Computed values

C12H9Cl2CuN3S [Cc, No. 9] / r2SCAN+rVV10 / net magnetic moment: 1.00 μB per formula unit
Mn12Ge5 [I4/m] / r2SCAN meta-GGA / net magnetic moment: 14.82 μB per formula unit
Cu2TlF7 [Imma, No. 74] / r2SCAN+rVV10 / net magnetic moment: 0.00 μB per formula unit
MnRbF6 [P-1, No. 2] / r2SCAN+U (remark: the magnetic order is undecided) / net magnetic moment: 2.0 μB per formula unit
Mg4CuO5 [Pnnm, No. 58] / HSE06 hybrid DFT / net magnetic moment: 0.00 μB per formula unit
Cr2CuS4 [C2/m, No. 12] / DFT-LDA (remark: not the ground state) / net magnetic moment: 2.07 μB per formula unit
spinel Cu2GeO4 / r2SCAN+rVV10 / net magnetic moment: 0.00 μB per formula unit
MgGa2Te2S2 [R-3m] / HSE06+D3 / net magnetic moment: 0.00 μB per formula unit